compound, space group, system, measured, functional, result
Sr3CaS4, P4/mmm, -, -, PBEsol, lowest optical phonon at the zone centre (negative if imaginary) 62.85 cm⁻¹; mean electronic relative permittivity 4.934; long-wavelength refractive index (mean over directions) 2.221; birefringence (extraordinary less ordinary index) 0.002
SnZnCl6, R-3, -, -, r²SCAN, lowest optical phonon at the zone centre (negative if imaginary) 66.13 cm⁻¹
Ba3CoO6, C2/m, on the lattice of Ba3IrO6, -, r²SCAN, lowest optical phonon at the zone centre (negative if imaginary) -162.9 cm⁻¹
Nb2InB2, Cmmm, -, -, PET-MAD-S 1.6 (machine-learned potential), lowest optical phonon at the zone centre (negative if imaginary) 86.29 cm⁻¹
AlZnAsSe, R3m, -, -, PET-OMAD-S (machine-learned potential), lowest optical phonon at the zone centre (negative if imaginary) 60.02 cm⁻¹
Be2Cd2MgTe5, I-4m2, shear strain of +1.12% between the [001] and [110] directions, -, PBEsol, lowest optical phonon at the zone centre (negative if imaginary) 29.35 cm⁻¹; mean electronic relative permittivity 7.652; long-wavelength refractive index (mean over directions) 2.766
oxygen, P3221, -, -, r²SCAN+D3(BJ), lowest optical phonon at the zone centre (negative if imaginary) 25.34 cm⁻¹
Ca2TeCl2, P-3m1, -, -, r²SCAN, lowest optical phonon at the zone centre (negative if imaginary) 109.3 cm⁻¹; mean lattice thermal conductivity at 300 K 1.763 W/(m K); lattice thermal conductivity across the c axis at 300 K 1.747 W/(m K); lattice thermal conductivity along the c axis at 300 K 1.794 W/(m K); mean lattice thermal conductivity at 300 K with a single isotope of each element 1.772 W/(m K)
NbMoN, P4/nmm, -, -, HSE06, lowest optical phonon at the zone centre (negative if imaginary) 145.3 cm⁻¹
AgP3O6, P2/m, -, -, PBEsol, lowest optical phonon at the zone centre (negative if imaginary) -289.9 cm⁻¹
In2Ag2MgBa, P-3m1, -, -, HSE06, lowest optical phonon at the zone centre (negative if imaginary) 45.20 cm⁻¹
Ni5Ta, P-62m, -1.5% axial strain in the [0001] direction, -, r²SCAN, lowest optical phonon at the zone centre (negative if imaginary) 144.1 cm⁻¹
MgSn5, Cmmm, -, -, r²SCAN, lowest optical phonon at the zone centre (negative if imaginary) -33.38 cm⁻¹
Cd2Si2P3Bi, C2, -, -, r²SCAN, lowest optical phonon at the zone centre (negative if imaginary) 49.02 cm⁻¹
AuCrZr2, Fm-3m, lattice fixed to that of Zr2MoAu, -, r²SCAN, lowest optical phonon at the zone centre (negative if imaginary) 77.65 cm⁻¹
Y2CoPdC, P4/mmm, -, -, PET-OMat-S (machine-learned potential), lowest optical phonon at the zone centre (negative if imaginary) 52.08 cm⁻¹
ZnAg3La4, P4/mmm, -, -, PET-OMAD-S (machine-learned potential), lowest optical phonon at the zone centre (negative if imaginary) 35.49 cm⁻¹
Ca5Se4Te, I4/m, -3% isotropic strain within the (001) plane, -, r²SCAN+D3(BJ)-ATM, lowest optical phonon at the zone centre (negative if imaginary) 74.95 cm⁻¹; mean electronic relative permittivity 5.439; long-wavelength refractive index (mean over directions) 2.332; birefringence (extraordinary less ordinary index) -0.024
Al2TeS4, C2/m, lattice fixed to that of Ga2TeS4, -, rVV10, lowest optical phonon at the zone centre (negative if imaginary) 49.69 cm⁻¹
MoW3S4O4, Pm, "under uniaxial strain of -3% in the [100] direction, other dimensions fixed", -, r²SCAN+D3(BJ), lowest optical phonon at the zone centre (negative if imaginary) 18.42 cm⁻¹
iridium, R-3m, -, -, GFN1-xTB (tight binding), lowest optical phonon at the zone centre (negative if imaginary) 54.89 cm⁻¹
Au3Zn, Pm-3m, -, -, HSEsol, lowest optical phonon at the zone centre (negative if imaginary) 73.69 cm⁻¹
FeBaSeO6, P312, -, -, PBEsol, lowest optical phonon at the zone centre (negative if imaginary) 93.48 cm⁻¹
aluminum nitride, -, shear strain of +0.75% between the [0001] and [1-100] directions, "unstrained AlN (2H, P63mc): thermal conductivity 2.85 W/(cm K); unstrained AlN (P63mc): thermal conductivity 180 W/(m K) (ceramic, sintered), thermal conductivity 180 W/(m K) (substrate ceramic)", PBEsol, lowest optical phonon at the zone centre (negative if imaginary) 235.4 cm⁻¹; mean lattice thermal conductivity at 300 K 308.2 W/(m K); lattice thermal conductivity across the c axis at 300 K 320.4 W/(m K); lattice thermal conductivity along the c axis at 300 K 284.0 W/(m K); mean lattice thermal conductivity at 300 K with a single isotope of each element 308.6 W/(m K)